Calculated properties

When AlFeN2 (space group P-4m2) is calculated with r2SCAN meta-GGA, the cell volume V is 86.00 Å³ and the number of atoms in the cell is 8.

We ran PET-MAD-S 1.6+D3(BJ) (machine-learned potential) on Li3As (space group P63/mmc) and found that its cell volume V is 122.6 Å³, its number of formula units Z is 2 and its volume per atom is 15.32 Å³.

When Sr2H2ClBr (space group P4mm) is calculated with DFT (PBEsol), the cell volume V is 119.2 Å³ and the number of formula units Z is 1.

When Pt3Ru3MoTa (space group P-6m2) is calculated with r2SCAN meta-GGA, the cell volume V (Z = 1) is 117.7 Å³.

When RuCo2VTaHfSrSb4 (space group R3m) is calculated with DFT (PBEsol), the cell volume V (hexagonal axes, Z = 3) is 674.9 Å³ and the volume per atom is 20.45 Å³.

When SnGe3Te4 (space group R3m) is calculated with DFT (PBEsol), the cell volume V (hexagonal axes) is 666.7 Å³ and the number of atoms in the cell is 24.

When GaBaBO4 (space group Pnma) is calculated with r2SCAN meta-GGA, the cell volume V is 349.3 Å³ and the number of formula units Z is 4.

We ran vdW-DF-cx on TcTe2 (space group C2/m) and found that its cell volume V is 289.2 Å³, its number of atoms in the cell is 12 and its volume per atom is 24.10 Å³.